Calculated properties

rubidium palladium scandium chloride (RbPdScCl₆) (#149) | r2SCAN+rVV10 | distance to the convex hull: 62 meV atom⁻¹ | cohesive energy: 3.77 eV/atom | ρ_calc: 2.84 g/cm^3
barium zinc silicide (BaZnSi) (#194) | DFT-r2SCAN | mean Bader atomic volume of barium: 28.4 Å^3 | mean Bader atomic volume of zinc: 21.3 Å^3 | mean Bader atomic volume of silicon: 31.0 Å^3
sodium dimolybdate (Na₂Mo₂O₇) (#2) | DFT-HSE06 | theoretical E_g: 5.26 eV
alpha′-Ag3In (Pm-3m) | PET-MAD-S 1.6 (machine-learned potential) (remark: without LO-TO splitting) | highest phonon wavenumber at q = 0 (without LO–TO splitting): 145 cm^-1